Simulation summary

Calculations on Ge2MoS7 (P2) with r2SCAN+rVV10 yield a net magnetic moment of 0.00 μB/formula unit.
Calculations on CuNiRhF6 (P42nm) with r2SCAN+U yield a magnetic moment of 2.00 μB/formula unit.
Calculations on La4BiO4I (Cmmm) with DFT-r2SCAN yield a total spin moment of 0.00 μB/formula unit.
With DFT-r2SCAN, we obtain for InGaRu₂O₆ (R32) a magnetic moment of 0.00 μB per formula unit.
Calculations on Ho₂O₂Se (P-3m1) with DFT-PBE (remark: other calculations of this phase find no net moment) yield a total spin moment of 8.00 μB/formula unit.
Calculations on rhombohedral chromium(III) bromide with rev-vdW-DF2 yield a magnetic moment of 3.0 μB per formula unit.
With DFT-r2SCAN, we obtain for L10 CoPt (P4/mmm) a total spin moment per formula unit of 2.45 μB.
With DFT-PBEsol, we obtain for CuCoCl3Br (P1) a net moment of 4.00 μB/formula unit.